Calculated properties

CuCoAs2O7 (P1, No. 1) by r2SCAN+U and HSE06 (remark: signs depend on the cell's orientation) -> piezoelectric modulus d31 -1.6 pC/N, piezoelectric modulus d32 0.2 pC/N, piezoelectric modulus d33 1.0 pC/N, piezoelectric modulus d34 4.4 pC/N, piezoelectric modulus d35 -4.2 pC/N, piezoelectric modulus d36 -2.8 pC/N
Cu2MgSiSe2S2 (Fmm2, No. 42) by r2SCAN (remark: signs depend on the cell's orientation) -> piezoelectric modulus d15 -1.5 pC/N, piezoelectric modulus d24 5.3 pC/N, piezoelectric modulus d31 -4.3 pC/N, piezoelectric modulus d32 2.2 pC/N, piezoelectric modulus d33 3.8 pC/N
CdZn4Se5 (I-4m2, No. 119) by r2SCAN (remark: signs depend on the cell's orientation) -> piezoelectric modulus d15 -2.1 pC/N, piezoelectric modulus d31 -0.4 pC/N
Ca2MgSb2 (Cmc21, No. 36) by r2SCAN+rVV10 and r2SCAN (remark: signs depend on the cell's orientation) -> piezoelectric modulus d15 0.3 pC/N, piezoelectric modulus d24 -7.3 pC/N, piezoelectric modulus d31 -4.6 pC/N, piezoelectric modulus d32 -21.0 pC/N, piezoelectric modulus d33 48.0 pC/N
ZnMnTeSe (R3m, No. 160) by r2SCAN+rVV10 and HSE06 (remark: signs depend on the cell's orientation) -> piezoelectric modulus d15 0.9 pC/N, piezoelectric modulus d22 -0.8 pC/N, piezoelectric modulus d31 -1.0 pC/N, piezoelectric modulus d33 2.2 pC/N